AlPtPdY (space group P6₃mc)
functional: r2SCAN
Drude plasma frequency: 4.75 eV
root-mean-square Fermi velocity: 5.48 ×10⁵ m/s
ρλ: 13.3 ×10⁻¹⁶ Ω m²
ωp,min: 4.12 eV
largest principal value of ωp: 5.03 eV
product of resistivity and electron mean free path along the most favourable axis: 12.3 ×10⁻¹⁶ Ω m²

Cu3Au (space group Pmmn)
functional: r2SCAN
Drude plasma frequency: 7.81 eV
root-mean-square Fermi velocity: 10.1 ×10⁵ m/s
ρλ: 8.48 ×10⁻¹⁶ Ω m²
ωp,min: 7.12 eV
largest principal value of ωp: 8.27 eV
product of resistivity and electron mean free path along the most favourable axis: 7.96 ×10⁻¹⁶ Ω m²

GaLaGe₂ (space group P4/mmm)
functional: r2SCAN
Drude plasma frequency: 6.48 eV
root-mean-square Fermi velocity: 9.19 ×10⁵ m/s
ρλ: 11.4 ×10⁻¹⁶ Ω m²
ωp,min: 5.99 eV
largest principal value of ωp: 6.71 eV
product of resistivity and electron mean free path along the most favourable axis: 10.9 ×10⁻¹⁶ Ω m²

Al₂Cu₂Sr (space group P4/nmm)
functional: r2SCAN
Drude plasma frequency: 5.30 eV
root-mean-square Fermi velocity: 6.70 ×10⁵ m/s
ρλ: 12.4 ×10⁻¹⁶ Ω m²
ωp,min: 4.42 eV
largest principal value of ωp: 5.68 eV
product of resistivity and electron mean free path along the most favourable axis: 10.3 ×10⁻¹⁶ Ω m²

RhSrGe₂Si (space group I4mm)
functional: r2SCAN
Drude plasma frequency: 4.49 eV
root-mean-square Fermi velocity: 6.61 ×10⁵ m/s
ρλ: 17.1 ×10⁻¹⁶ Ω m²
ωp,min: 4.19 eV
largest principal value of ωp: 5.03 eV
product of resistivity and electron mean free path along the most favourable axis: 13.2 ×10⁻¹⁶ Ω m²

AlMnHf₂ (space group P4/mmm)
functional: r2SCAN
Drude plasma frequency: 2.62 eV
root-mean-square Fermi velocity: 4.54 ×10⁵ m/s
ρλ: 34.2 ×10⁻¹⁶ Ω m²
ωp,min: 2.59 eV
largest principal value of ωp: 2.68 eV
product of resistivity and electron mean free path along the most favourable axis: 30.3 ×10⁻¹⁶ Ω m²

W₂VTa₃ (space group P4/mmm)
functional: r2SCAN
Drude plasma frequency: 4.73 eV
root-mean-square Fermi velocity: 3.87 ×10⁵ m/s
ρλ: 9.83 ×10⁻¹⁶ Ω m²
ωp,min: 3.60 eV
largest principal value of ωp: 5.20 eV
product of resistivity and electron mean free path along the most favourable axis: 7.99 ×10⁻¹⁶ Ω m²

Rh₄HfLa₂As₃ (space group P4̄m2)
functional: r2SCAN
Drude plasma frequency: 1.84 eV
root-mean-square Fermi velocity: 2.07 ×10⁵ m/s
ρλ: 33.8 ×10⁻¹⁶ Ω m²
ωp,min: 1.65 eV
largest principal value of ωp: 1.93 eV
product of resistivity and electron mean free path along the most favourable axis: 30.0 ×10⁻¹⁶ Ω m²

AuMg₂LaGe (space group I4mm)
functional: r2SCAN
Drude plasma frequency: 3.38 eV
root-mean-square Fermi velocity: 5.80 ×10⁵ m/s
ρλ: 25.9 ×10⁻¹⁶ Ω m²
ωp,min: 1.62 eV
largest principal value of ωp: 3.98 eV
product of resistivity and electron mean free path along the most favourable axis: 19.0 ×10⁻¹⁶ Ω m²

PdIrMgSc (space group P4mm)
functional: r2SCAN
Drude plasma frequency: 3.12 eV
root-mean-square Fermi velocity: 5.34 ×10⁵ m/s
ρλ: 29.1 ×10⁻¹⁶ Ω m²
ωp,min: 2.73 eV
largest principal value of ωp: 3.30 eV
product of resistivity and electron mean free path along the most favourable axis: 27.6 ×10⁻¹⁶ Ω m²

AlAg₃Y₄ (space group P4/mmm)
functional: r2SCAN
Drude plasma frequency: 3.65 eV
root-mean-square Fermi velocity: 4.34 ×10⁵ m/s
ρλ: 17.0 ×10⁻¹⁶ Ω m²
ωp,min: 3.18 eV
largest principal value of ωp: 3.86 eV
product of resistivity and electron mean free path along the most favourable axis: 15.8 ×10⁻¹⁶ Ω m²

PtPd₈Sb₂ (space group C2/m)
functional: r2SCAN
Drude plasma frequency: 3.80 eV
root-mean-square Fermi velocity: 3.84 ×10⁵ m/s
ρλ: 14.4 ×10⁻¹⁶ Ω m²
ωp,min: 3.33 eV
largest principal value of ωp: 4.07 eV
product of resistivity and electron mean free path along the most favourable axis: 13.3 ×10⁻¹⁶ Ω m²

V₂TlCl₆ (space group C2/m)
functional: r2SCAN+U+rVV10
Drude plasma frequency: 0.42 eV
root-mean-square Fermi velocity: 0.77 ×10⁵ m/s
ρλ: 233 ×10⁻¹⁶ Ω m²
ωp,min: 0.29 eV
largest principal value of ωp: 0.50 eV
product of resistivity and electron mean free path along the most favourable axis: 167 ×10⁻¹⁶ Ω m²

CoCaSi₂ (space group Cmcm)
functional: r2SCAN
Drude plasma frequency: 4.06 eV
root-mean-square Fermi velocity: 5.53 ×10⁵ m/s
ρλ: 17.3 ×10⁻¹⁶ Ω m²
ωp,min: 3.31 eV
largest principal value of ωp: 4.93 eV
product of resistivity and electron mean free path along the most favourable axis: 12.7 ×10⁻¹⁶ Ω m²

Sc2Zn3In3 (space group Pm)
functional: r2SCAN
Drude plasma frequency: 4.49 eV
root-mean-square Fermi velocity: 6.77 ×10⁵ m/s
ρλ: 17.4 ×10⁻¹⁶ Ω m²
ωp,min: 4.26 eV
largest principal value of ωp: 4.69 eV
product of resistivity and electron mean free path along the most favourable axis: 17.0 ×10⁻¹⁶ Ω m²

Mn₃CuI₈ (space group C2/m)
functional: r2SCAN+U+rVV10
Drude plasma frequency: 0.81 eV
root-mean-square Fermi velocity: 1.82 ×10⁵ m/s
ρλ: 152 ×10⁻¹⁶ Ω m²
ωp,min: 0.60 eV
largest principal value of ωp: 1.05 eV
product of resistivity and electron mean free path along the most favourable axis: 88.5 ×10⁻¹⁶ Ω m²

GaNi₂Ti₂ (space group P4/mbm)
functional: r2SCAN
Drude plasma frequency: 3.67 eV
root-mean-square Fermi velocity: 3.65 ×10⁵ m/s
ρλ: 14.1 ×10⁻¹⁶ Ω m²
ωp,min: 2.29 eV
largest principal value of ωp: 5.48 eV
product of resistivity and electron mean free path along the most favourable axis: 6.84 ×10⁻¹⁶ Ω m²

Au₃Cu₁₂Pd (space group P4/mmm)
functional: r2SCAN
Drude plasma frequency: 6.37 eV
root-mean-square Fermi velocity: 9.47 ×10⁵ m/s
ρλ: 12.2 ×10⁻¹⁶ Ω m²
ωp,min: 6.15 eV
largest principal value of ωp: 6.47 eV
product of resistivity and electron mean free path along the most favourable axis: 11.7 ×10⁻¹⁶ Ω m²

Sr₅Si₆ (space group Cmmm)
functional: r2SCAN
Drude plasma frequency: 2.63 eV
root-mean-square Fermi velocity: 3.77 ×10⁵ m/s
ρλ: 30.3 ×10⁻¹⁶ Ω m²
ωp,min: 1.48 eV
largest principal value of ωp: 3.86 eV
product of resistivity and electron mean free path along the most favourable axis: 15.6 ×10⁻¹⁶ Ω m²

RhCu2Au (space group P4/mmm)
functional: r2SCAN
Drude plasma frequency: 4.80 eV
root-mean-square Fermi velocity: 3.94 ×10⁵ m/s
ρλ: 9.88 ×10⁻¹⁶ Ω m²
ωp,min: 3.77 eV
largest principal value of ωp: 5.23 eV
product of resistivity and electron mean free path along the most favourable axis: 8.38 ×10⁻¹⁶ Ω m²

La₃As₂ (space group R3̄m)
functional: r2SCAN+rVV10
Drude plasma frequency: 1.73 eV
root-mean-square Fermi velocity: 3.35 ×10⁵ m/s
ρλ: 57.6 ×10⁻¹⁶ Ω m²
ωp,min: 0.95 eV
largest principal value of ωp: 2.01 eV
product of resistivity and electron mean free path along the most favourable axis: 42.9 ×10⁻¹⁶ Ω m²

Mg3AgAu (space group C2/m)
functional: r2SCAN
Drude plasma frequency: 7.10 eV
root-mean-square Fermi velocity: 11.5 ×10⁵ m/s
ρλ: 11.6 ×10⁻¹⁶ Ω m²
ωp,min: 6.91 eV
largest principal value of ωp: 7.34 eV
product of resistivity and electron mean free path along the most favourable axis: 10.9 ×10⁻¹⁶ Ω m²

Ru₂DyGe₂ (space group I4/mmm)
functional: r2SCAN
Drude plasma frequency: 4.42 eV
root-mean-square Fermi velocity: 5.66 ×10⁵ m/s
ρλ: 15.0 ×10⁻¹⁶ Ω m²
ωp,min: 3.82 eV
largest principal value of ωp: 5.43 eV
product of resistivity and electron mean free path along the most favourable axis: 10.4 ×10⁻¹⁶ Ω m²

Rh₂LaGeN (space group Cmcm)
functional: r2SCAN
Drude plasma frequency: 3.07 eV
root-mean-square Fermi velocity: 2.94 ×10⁵ m/s
ρλ: 16.9 ×10⁻¹⁶ Ω m²
ωp,min: 2.81 eV
largest principal value of ωp: 3.28 eV
product of resistivity and electron mean free path along the most favourable axis: 14.6 ×10⁻¹⁶ Ω m²

Pt₂Sr₂Ba (space group P4/mbm)
functional: r2SCAN
Drude plasma frequency: 2.01 eV
root-mean-square Fermi velocity: 4.95 ×10⁵ m/s
ρλ: 61.1 ×10⁻¹⁶ Ω m²
ωp,min: 1.82 eV
largest principal value of ωp: 2.36 eV
product of resistivity and electron mean free path along the most favourable axis: 48.1 ×10⁻¹⁶ Ω m²

Pt₇Rh₄W (space group P1̄)
functional: r2SCAN
Drude plasma frequency: 4.46 eV
root-mean-square Fermi velocity: 3.07 ×10⁵ m/s
ρλ: 8.36 ×10⁻¹⁶ Ω m²
ωp,min: 3.90 eV
largest principal value of ωp: 5.25 eV
product of resistivity and electron mean free path along the most favourable axis: 6.46 ×10⁻¹⁶ Ω m²

Pd₅HfSc₂ (space group Pbam)
functional: r2SCAN
Drude plasma frequency: 3.70 eV
root-mean-square Fermi velocity: 4.16 ×10⁵ m/s
ρλ: 16.0 ×10⁻¹⁶ Ω m²
ωp,min: 3.30 eV
largest principal value of ωp: 3.91 eV
product of resistivity and electron mean free path along the most favourable axis: 14.7 ×10⁻¹⁶ Ω m²

Ga₁₁PdCa (space group C2/m)
functional: r2SCAN
Drude plasma frequency: 5.78 eV
root-mean-square Fermi velocity: 8.67 ×10⁵ m/s
ρλ: 13.8 ×10⁻¹⁶ Ω m²
ωp,min: 5.17 eV
largest principal value of ωp: 6.40 eV
product of resistivity and electron mean free path along the most favourable axis: 11.9 ×10⁻¹⁶ Ω m²

ScMnSr₂O₆ (space group Fm3̄m)
functional: r2SCAN+U
Drude plasma frequency: 2.16 eV
root-mean-square Fermi velocity: 2.91 ×10⁵ m/s
ρλ: 31.7 ×10⁻¹⁶ Ω m²
spin polarisation of the current: -100 %

In₅Ti₂ (space group P4/mbm)
functional: r2SCAN
Drude plasma frequency: 2.31 eV
root-mean-square Fermi velocity: 3.44 ×10⁵ m/s
ρλ: 35.1 ×10⁻¹⁶ Ω m²
ωp,min: 1.83 eV
largest principal value of ωp: 3.04 eV
product of resistivity and electron mean free path along the most favourable axis: 22.2 ×10⁻¹⁶ Ω m²

La4Sb2Te (space group I-42d)
functional: r2SCAN+rVV10
Drude plasma frequency: 1.85 eV
root-mean-square Fermi velocity: 2.05 ×10⁵ m/s
ρλ: 30.8 ×10⁻¹⁶ Ω m²
ωp,min: 1.80 eV
largest principal value of ωp: 1.93 eV
product of resistivity and electron mean free path along the most favourable axis: 28.6 ×10⁻¹⁶ Ω m²

PtPd₂Te₆ (space group C2/m)
functional: r2SCAN+rVV10
Drude plasma frequency: 3.38 eV
root-mean-square Fermi velocity: 5.63 ×10⁵ m/s
ρλ: 25.6 ×10⁻¹⁶ Ω m²
ωp,min: 2.87 eV
largest principal value of ωp: 3.74 eV
product of resistivity and electron mean free path along the most favourable axis: 20.7 ×10⁻¹⁶ Ω m²